{"compound": "Pt5Fe", "space_group": "#65", "method": "HSE06", "remark": "without LO-TO splitting", "highest Γ-point phonon frequency [1/cm]": 205}